We ran r2SCAN with HSE06 band edges on a P-for-Si substitution in olivine-type Mg₂SiSe₄ (remark: further charges may be stable) and found that its ZPL position for hole capture by a center of charge -1 is 1.69 eV, its reorganisation energy λ for hole capture by a centre of charge -1 is 0.89 eV, its average phonon energy ⟨ħω⟩ for hole trapping at a defect of charge -1 is 16 meV, its lower bound to the Huang-Rhys S factor for hole capture at a centre in charge state -1 is 54.2, its crossing-point barrier for nonradiative multiphonon hole capture by the center in charge state -1 is 0.18 eV and its luminescence peak if a centre of charge -1 captures a hole radiatively is 0.80 eV. We ran r2SCAN with HSE06 band edges on the Zn vacancy in Al1 P1 Se1 Zn1 (R3m, no. 160) (remark: further charges may be stable) and found that its ZPL (e⁻ capture at q = -1) is 1.41 eV, its structural relaxation energy after a defect of charge -1 captures an electron is 0.47 eV, its average phonon energy ⟨ħω⟩ for electron trapping at a defect of charge -1 is 34 meV, its lower bound on the Huang–Rhys factor S for electron capture in charge state -1 is 13.8, its classical electron capture barrier ΔEb (initial charge -1) is 0.48 eV and its luminescence peak if a centre of charge -1 captures an electron radiatively is 0.94 eV. When antisite F on the O sublattice in Ba1 C1 F2 O3 Zn1 (P6₃/m, no. 176) is calculated with r2SCAN with HSE06 band edges (remark: further charges may be stable), the ZPL position for hole capture by a center of charge -1 is 3.68 eV, the reorganisation energy λ for hole capture by a centre of charge -1 is 1.62 eV, the average phonon energy ⟨ħω⟩ for hole trapping at a defect of charge -1 is 79 meV, the crossing-point barrier for nonradiative multiphonon hole capture by the center in charge state -1 is 0.66 eV, the luminescence peak if a centre of charge -1 captures a hole radiatively is 2.06 eV and the free-to-bound emission linewidth at 300 K (hole capture in charge state -1) is 0.88 eV. We ran r2SCAN with HSE06 band edges on a Cr-for-Nb substitution in Ba2 La1 Nb1 O6 (C2/m, no. 12) and found that its ZPL (e⁻ capture at q = 0) is 2.56 eV, its structural relaxation energy after a defect of charge 0 captures an electron is 0.84 eV, its average phonon energy ⟨ħω⟩ for electron trapping at a defect of charge 0 is 75 meV, its lower bound on the Huang–Rhys factor S for electron capture in charge state 0 is 11.2, its classical electron capture barrier ΔEb (initial charge 0) is 0.87 eV and its luminescence peak if a centre of charge 0 captures an electron radiatively is 1.72 eV. When the Se vacancy in Al1 As1 Cd1 Se1 (R3m, no. 160) is calculated with r2SCAN+rVV10 with HSE06 band edges, the ZPL (e⁻ capture at q = +2) is 1.31 eV, the structural relaxation energy after a defect of charge +2 captures an electron is 0.92 eV, the average phonon energy ⟨ħω⟩ for electron trapping at a defect of charge +2 is 10 meV, the lower bound on the Huang–Rhys factor S for electron capture in charge state +2 is 89.0 and the classical electron capture barrier ΔEb (initial charge +2) is 0.04 eV. When interstitial Cu in Pb₂ZrTiO₆ (PZT 50/50) (R3m, no. 160) is calculated with HSE06, the ZPL (e⁻ capture at q = +2) is 1.97 eV, the structural relaxation energy after a defect of charge +2 captures an electron is 1.22 eV, the luminescence peak if a centre of charge +2 captures an electron radiatively is 0.75 eV and the emission FWHM at 300 K for electron capture in charge state +2 is 0.70 eV. We ran r2SCAN+rVV10 with HSE06 band edges on a Mg-for-Y substitution in Y₂Se₃ (yttrium(III) selenide) (Fddd, no. 70) (at (x, y, z) = (0.12, 0.12, 0.04), Wyckoff 16g) (remark: further charges may be stable) and found that its ZPL (e⁻ capture at q = 0) is 1.69 eV, its structural relaxation energy after a defect of charge 0 captures an electron is 0.73 eV, its average phonon energy ⟨ħω⟩ for electron trapping at a defect of charge 0 is 20 meV, its lower bound on the Huang–Rhys factor S for electron capture in charge state 0 is 37.3, its classical electron capture barrier ΔEb (initial charge 0) is 0.32 eV and its luminescence peak if a centre of charge 0 captures an electron radiatively is 0.96 eV. When a Sn-for-Dy substitution in bixbyite dysprosium oxide (Wyckoff position 8a (0, 0, 0)) is calculated with r2SCAN with HSE06 band edges, the ZPL position for hole capture by a center of charge -1 is 3.54 eV, the reorganisation energy λ for hole capture by a centre of charge -1 is 1.22 eV, the average phonon energy ⟨ħω⟩ for hole trapping at a defect of charge -1 is 47 meV, the lower bound to the Huang-Rhys S factor for hole capture at a centre in charge state -1 is 25.8, the crossing-point barrier for nonradiative multiphonon hole capture by the center in charge state -1 is 1.10 eV and the luminescence peak if a centre of charge -1 captures a hole radiatively is 2.32 eV. When Mn on Ge's site in CdGeN2 (I-42d) is calculated with r2SCAN with HSE06 band edges, the ZPL (e⁻ capture at q = +2) is 1.54 eV, the structural relaxation energy after a defect of charge +2 captures an electron is 0.33 eV, the average phonon energy ⟨ħω⟩ for electron trapping at a defect of charge +2 is 90 meV, the lower bound on the Huang–Rhys factor S for electron capture in charge state +2 is 3.7 and the luminescence peak if a centre of charge +2 captures an electron radiatively is 1.20 eV. When Cl on Se's site in BiAl2Se4 (P4/nnc) is calculated with r2SCAN+rVV10 with HSE06 band edges, the ZPL position for hole capture by a center of charge 0 is 2.10 eV, the reorganisation energy λ for hole capture by a centre of charge 0 is 0.72 eV, the average phonon energy ⟨ħω⟩ for hole trapping at a defect of charge 0 is 21 meV, the lower bound to the Huang-Rhys S factor for hole capture at a centre in charge state 0 is 34.9, the crossing-point barrier for nonradiative multiphonon hole capture by the center in charge state 0 is 0.66 eV and the luminescence peak if a centre of charge 0 captures a hole radiatively is 1.38 eV. When Te vacancy in LaAgOTe (P4/nmm) is calculated with r2SCAN with HSE06 band edges, the ZPL position for hole capture by a center of charge -1 is 1.77 eV, the reorganisation energy λ for hole capture by a centre of charge -1 is 0.35 eV, the average phonon energy ⟨ħω⟩ for hole trapping at a defect of charge -1 is 15 meV, the lower bound to the Huang-Rhys S factor for hole capture at a centre in charge state -1 is 22.5, the crossing-point barrier for nonradiative multiphonon hole capture by the center in charge state -1 is 1.47 eV and the luminescence peak if a centre of charge -1 captures a hole radiatively is 1.43 eV. We ran r2SCAN with HSE06 band edges on the O self-interstitial in perovskite strontium stannate (Pnma, no. 62) (remark: further charges may be stable) and found that its ZPL (e⁻ capture at q = +1) is 2.55 eV, its structural relaxation energy after a defect of charge +1 captures an electron is 1.04 eV, its average phonon energy ⟨ħω⟩ for electron trapping at a defect of charge +1 is 77 meV, its lower bound on the Huang–Rhys factor S for electron capture in charge state +1 is 13.4, its classical electron capture barrier ΔEb (initial charge +1) is 0.55 eV and its luminescence peak if a centre of charge +1 captures an electron radiatively is 1.51 eV. When a C-for-N substitution in Ba(N₃)₂ (barium azide) (P2₁/m, no. 11) (2e Wyckoff site, (x, y, z) = (0.35, 0.25, 0.89)) is calculated with r2SCAN with HSE06 band edges, the ZPL (e⁻ capture at q = 0) is 3.49 eV, the structural relaxation energy after a defect of charge 0 captures an electron is 0.85 eV, the average phonon energy ⟨ħω⟩ for electron trapping at a defect of charge 0 is 51 meV, the lower bound on the Huang–Rhys factor S for electron capture in charge state 0 is 16.7, the classical electron capture barrier ΔEb (initial charge 0) is 2.05 eV and the luminescence peak if a centre of charge 0 captures an electron radiatively is 2.64 eV. When N on B's site in BN (F-43m) is calculated with r2SCAN with HSE06 band edges, the ZPL position for hole capture by a center of charge 0 is 3.05 eV, the reorganisation energy λ for hole capture by a centre of charge 0 is 0.99 eV, the average phonon energy ⟨ħω⟩ for hole trapping at a defect of charge 0 is 96 meV, the lower bound to the Huang-Rhys S factor for hole capture at a centre in charge state 0 is 10.2, the crossing-point barrier for nonradiative multiphonon hole capture by the center in charge state 0 is 1.08 eV and the luminescence peak if a centre of charge 0 captures a hole radiatively is 2.07 eV. When the S self-interstitial in Cd1 Hg1 S2 (Pmn2₁, no. 31) is calculated with r2SCAN+rVV10 with HSE06 band edges (remark: further charges may be stable), the ZPL (e⁻ capture at q = +1) is 0.69 eV, the structural relaxation energy after a defect of charge +1 captures an electron is 0.46 eV, the average phonon energy ⟨ħω⟩ for electron trapping at a defect of charge +1 is 31 meV and the classical electron capture barrier ΔEb (initial charge +1) is 0.03 eV. We ran r2SCAN+rVV10 with HSE06 band edges on the Hg vacancy in Cd2 Hg1 Mg1 Se4 (I-42m, no. 121) and found that its ZPL (e⁻ capture at q = -1) is 0.64 eV, its structural relaxation energy after a defect of charge -1 captures an electron is 0.52 eV, its average phonon energy ⟨ħω⟩ for electron trapping at a defect of charge -1 is 17 meV, its lower bound on the Huang–Rhys factor S for electron capture in charge state -1 is 30.0 and its classical electron capture barrier ΔEb (initial charge -1) is 0.01 eV. When the O vacancy in B1 Co1 Mg1 O4 (Pnma, no. 62) (Wyckoff site 4c, atomic coordinates 0.05, 0.25, 0.74) is calculated with r2SCAN with HSE06 band edges, the ZPL position for hole capture by a center of charge 0 is 2.54 eV, the reorganisation energy λ for hole capture by a centre of charge 0 is 0.68 eV, the average phonon energy ⟨ħω⟩ for hole trapping at a defect of charge 0 is 66 meV, the lower bound to the Huang-Rhys S factor for hole capture at a centre in charge state 0 is 10.3 and the luminescence peak if a centre of charge 0 captures a hole radiatively is 1.86 eV. We ran r2SCAN with HSE06 band edges on a N-for-O substitution in Mg1 O4 Te1 (P2/c, no. 13) (at (x, y, z) = (0.28, 0.4, 0.07), Wyckoff 4g) (remark: further charges may be stable) and found that its ZPL position for hole capture by a center of charge -1 is 2.40 eV, its reorganisation energy λ for hole capture by a centre of charge -1 is 1.09 eV, its average phonon energy ⟨ħω⟩ for hole trapping at a defect of charge -1 is 60 meV, its lower bound to the Huang-Rhys S factor for hole capture at a centre in charge state -1 is 18.0, its crossing-point barrier for nonradiative multiphonon hole capture by the center in charge state -1 is 0.39 eV and its luminescence peak if a centre of charge -1 captures a hole radiatively is 1.31 eV. When antisite Si on the Mg sublattice in clinoenstatite (magnesium metasilicate) (P2₁/c, no. 14) (4e Wyckoff site, (x, y, z) = (0.24, 0.01, 0.46)) is calculated with DD-RSH-CAM (remark: further charges may be stable), the ZPL position for hole capture by a center of charge +1 is 6.02 eV, the reorganisation energy λ for hole capture by a centre of charge +1 is 2.59 eV, the average phonon energy ⟨ħω⟩ for hole trapping at a defect of charge +1 is 70 meV, the lower bound to the Huang-Rhys S factor for hole capture at a centre in charge state +1 is 36.8, the crossing-point barrier for nonradiative multiphonon hole capture by the center in charge state +1 is 1.13 eV and the luminescence peak if a centre of charge +1 captures a hole radiatively is 3.43 eV. When a Nb-for-Hf substitution in antipolar orthorhombic hafnium oxide is calculated with r2SCAN with HSE06 band edges, the ZPL position for hole capture by a center of charge 0 is 3.79 eV, the reorganisation energy λ for hole capture by a centre of charge 0 is 0.87 eV, the average phonon energy ⟨ħω⟩ for hole trapping at a defect of charge 0 is 74 meV, the lower bound to the Huang-Rhys S factor for hole capture at a centre in charge state 0 is 11.7 and the luminescence peak if a centre of charge 0 captures a hole radiatively is 2.92 eV. We ran r2SCAN with HSE06 band edges on a C-for-O substitution in ZnSeO₃ (zinc selenite) (Pnma, no. 62) (Wyckoff 8d, x = 0.19, y = 0.08, z = 0.37) (remark: further charges may be stable) and found that its ZPL position for hole capture by a center of charge -2 is 2.78 eV, its reorganisation energy λ for hole capture by a centre of charge -2 is 1.27 eV, its average phonon energy ⟨ħω⟩ for hole trapping at a defect of charge -2 is 32 meV, its lower bound to the Huang-Rhys S factor for hole capture at a centre in charge state -2 is 39.6, its crossing-point barrier for nonradiative multiphonon hole capture by the center in charge state -2 is 0.45 eV and its luminescence peak if a centre of charge -2 captures a hole radiatively is 1.51 eV. We ran r2SCAN with HSE06 band edges on Ce on Hf's site in HfTiO4 (P-1) (remark: further charges may be stable) and found that its ZPL position for hole capture by a center of charge -1 is 3.49 eV, its reorganisation energy λ for hole capture by a centre of charge -1 is 0.63 eV, its average phonon energy ⟨ħω⟩ for hole trapping at a defect of charge -1 is 78 meV, its lower bound to the Huang-Rhys S factor for hole capture at a centre in charge state -1 is 8.0, its crossing-point barrier for nonradiative multiphonon hole capture by the center in charge state -1 is 3.26 eV and its luminescence peak if a centre of charge -1 captures a hole radiatively is 2.86 eV. When a Cl-for-O substitution in SrSeO₃ (strontium selenite) (P2₁/c, no. 14) (4e Wyckoff site, (x, y, z) = (0.35, -0.06, 0.77)) is calculated with r2SCAN+rVV10 with HSE06 band edges, the ZPL position for hole capture by a center of charge -1 is 3.09 eV, the reorganisation energy λ for hole capture by a centre of charge -1 is 1.25 eV, the average phonon energy ⟨ħω⟩ for hole trapping at a defect of charge -1 is 51 meV, the crossing-point barrier for nonradiative multiphonon hole capture by the center in charge state -1 is 0.68 eV, the luminescence peak if a centre of charge -1 captures a hole radiatively is 1.84 eV and the free-to-bound emission linewidth at 300 K (hole capture in charge state -1) is 0.68 eV. When a Se-for-Br substitution in B1 Br1 O3 Pb2 (P321, no. 150) is calculated with r2SCAN with HSE06 band edges, the ZPL (e⁻ capture at q = 0) is 2.95 eV, the structural relaxation energy after a defect of charge 0 captures an electron is 0.68 eV, the average phonon energy ⟨ħω⟩ for electron trapping at a defect of charge 0 is 44 meV, the classical electron capture barrier ΔEb (initial charge 0) is 1.88 eV, the luminescence peak if a centre of charge 0 captures an electron radiatively is 2.26 eV and the emission FWHM at 300 K for electron capture in charge state 0 is 0.49 eV. We ran r2SCAN with HSE06 band edges on a Li-for-Sr substitution in C2 Ca1 O6 Sr1 (Pmc2₁, no. 26) (remark: further charges may be stable) and found that its ZPL (e⁻ capture at q = 0) is 4.89 eV, its structural relaxation energy after a defect of charge 0 captures an electron is 1.45 eV, its average phonon energy ⟨ħω⟩ for electron trapping at a defect of charge 0 is 78 meV, its classical electron capture barrier ΔEb (initial charge 0) is 2.04 eV, its luminescence peak if a centre of charge 0 captures an electron radiatively is 3.44 eV and its emission FWHM at 300 K for electron capture in charge state 0 is 0.83 eV. When a Zr-for-La substitution in La2 Mg1 Ni1 O6 (R-3, no. 148) is calculated with r2SCAN with HSE06 band edges (remark: further charges may be stable), the ZPL position for hole capture by a center of charge 0 is 2.03 eV, the reorganisation energy λ for hole capture by a centre of charge 0 is 0.62 eV, the average phonon energy ⟨ħω⟩ for hole trapping at a defect of charge 0 is 57 meV, the lower bound to the Huang-Rhys S factor for hole capture at a centre in charge state 0 is 11.0, the crossing-point barrier for nonradiative multiphonon hole capture by the center in charge state 0 is 0.79 eV and the luminescence peak if a centre of charge 0 captures a hole radiatively is 1.41 eV. We ran r2SCAN with HSE06 band edges on the B vacancy in B2 O6 Ti1 Zn1 (P2₁/c, no. 14) and found that its ZPL position for hole capture by a center of charge -2 is 2.35 eV and its crossing-point barrier for nonradiative multiphonon hole capture by the center in charge state -2 is 0.02 eV. When a Mn-for-Zn substitution in O9 V2 Zn4 (P2₁, no. 4) (Wyckoff position 2a (0.28, 0.7, 0.39)) is calculated with r2SCAN with HSE06 band edges, the ZPL position for hole capture by a center of charge 0 is 2.04 eV, the reorganisation energy λ for hole capture by a centre of charge 0 is 0.89 eV, the average phonon energy ⟨ħω⟩ for hole trapping at a defect of charge 0 is 61 meV, the lower bound to the Huang-Rhys S factor for hole capture at a centre in charge state 0 is 14.6, the crossing-point barrier for nonradiative multiphonon hole capture by the center in charge state 0 is 0.37 eV and the luminescence peak if a centre of charge 0 captures a hole radiatively is 1.15 eV. We ran DD-RSH-CAM on a Ru-for-Sr substitution in tausonite (strontium titanate) (remark: further charges may be stable; The perfect crystal gains by a distortion that a defect or a carrier set off in the larger supercell, so it is probably unstable at 0 K, and these numbers are for the undistorted form) and found that its ZPL (e⁻ capture at q = +2) is 2.30 eV, its structural relaxation energy after a defect of charge +2 captures an electron is 1.02 eV, its average phonon energy ⟨ħω⟩ for electron trapping at a defect of charge +2 is 74 meV, its classical electron capture barrier ΔEb (initial charge +2) is 0.40 eV, its luminescence peak if a centre of charge +2 captures an electron radiatively is 1.28 eV and its emission FWHM at 300 K for electron capture in charge state +2 is 0.69 eV. We ran r2SCAN+rVV10 with HSE06 band edges on Se vacancy in CuHgSeBr (Pmma) (remark: further charges may be stable) and found that its ZPL position for hole capture by a center of charge -2 is 1.34 eV, its reorganisation energy λ for hole capture by a centre of charge -2 is 0.20 eV, its average phonon energy ⟨ħω⟩ for hole trapping at a defect of charge -2 is 12 meV, its crossing-point barrier for nonradiative multiphonon hole capture by the center in charge state -2 is 1.61 eV, its luminescence peak if a centre of charge -2 captures a hole radiatively is 1.14 eV and its free-to-bound emission linewidth at 300 K (hole capture in charge state -2) is 0.24 eV. We ran r2SCAN with HSE06 band edges on a Ba-for-K substitution in B1 F2 K1 O1 (P2₁/c, no. 14) (4e Wyckoff site, (x, y, z) = (0.35, 0.72, 0.85)) (remark: further charges may be stable) and found that its ZPL position for hole capture by a center of charge 0 is 6.61 eV, its reorganisation energy λ for hole capture by a centre of charge 0 is 1.09 eV, its average phonon energy ⟨ħω⟩ for hole trapping at a defect of charge 0 is 67 meV, its crossing-point barrier for nonradiative multiphonon hole capture by the center in charge state 0 is 7.02 eV, its luminescence peak if a centre of charge 0 captures a hole radiatively is 5.52 eV and its free-to-bound emission linewidth at 300 K (hole capture in charge state 0) is 0.68 eV. We ran r2SCAN with HSE06 band edges on antisite W on the Sr sublattice in N4 Sr3 W1 (Pmn2₁, no. 31) (crystallographic site 4b, atomic coordinates (0.24, 0.33, 0.5)) and found that its ZPL (e⁻ capture at q = +3) is 1.75 eV, its structural relaxation energy after a defect of charge +3 captures an electron is 0.83 eV, its average phonon energy ⟨ħω⟩ for electron trapping at a defect of charge +3 is 30 meV, its classical electron capture barrier ΔEb (initial charge +3) is 0.26 eV, its luminescence peak if a centre of charge +3 captures an electron radiatively is 0.93 eV and its emission FWHM at 300 K for electron capture in charge state +3 is 0.51 eV.